zinc-blende InP [F-43m] | PBEsol | unit cell volume (Z = 4) 203.2 Å³
Ba4O3S [Pm-3m] | PET-OMAD-S (machine-learned potential) | unit-cell volume (Z = 1) 194.4 Å³
Ti3Ir2Pd [P4/mmm] | SevenNet-0 (machine-learned potential) | conventional cell volume (Z = 1) 93.02 Å³
rock-salt thorium monoselenide | r2SCAN+rVV10 | unit cell volume (Z = 4) 207.7 Å³
Nb4SeTe [Imma] | rVV10 | unit cell volume 515.7 Å³ | number of formula units Z 4
MgRuSn4 [I4/mcm] | r²SCAN | unit cell volume 519.6 Å³ | number of formula units Z 4
MgGa2GeO6 [C2/c] | PBEsol | volume of the conventional unit cell (Z = 4) 472.6 Å³ | volume per atom 11.81 Å³
cadmium hafnate [R32] | SevenNet-l3i5 (machine-learned potential) | unit-cell volume (hexagonal axes, Z = 6) 406.0 Å³ | volume per atom 13.53 Å³
C2Sc4SeSn [P-6m2] | PBEsol | unit cell volume 135.2 Å³ | number of atoms in the cell 8 | volume per atom 16.90 Å³
AlFe6GaGe4 [Immm] | r2SCAN+rVV10 | cell volume V (24 atoms) 346.3 Å³
ScZrRuCu [Imm2] | PBEsol | unit-cell volume 132.5 Å³ | number of formula units Z 2
GaO3Sc [C2/m] | PBEsol | unit-cell volume (Z = 4) 235.2 Å³ | volume per atom 11.76 Å³